Computed values

Compound & Symmetry & Method & Absorption of a small sphere in water (400 to 700 nm) [μm²/μm³] & Absorption of a small sphere in water (700 to 1350 nm) [μm²/μm³] \\
\hline
Sb4ScY3 & Cmmm & r²SCAN+rVV10 & 13 & 4.5 \\